Formula  Symmetry  Case  Functional  Adsorption energy of OH by HSE06 [eV]
GaAlO₃  R3̄, No. 148  (0001) facet, slab: large  the study of adsorption in HSE06 (starting from r2SCAN's structures)  1.75